Crystal, Symmetry, Case, Functional, Result
InSbSeTe2, R3m, "freestanding sheet, layer count 2", PBE+D3(BJ), cleavage energy 0.44 J/m2
LaMn2SiC, Cmcm, -, DFT (r2SCAN), density 6.00 g/cm³; energy above competing phases 41 meV/atom; cohesive energy 4.93 eV/atom; states at Fermi level 0.40 per eV per atom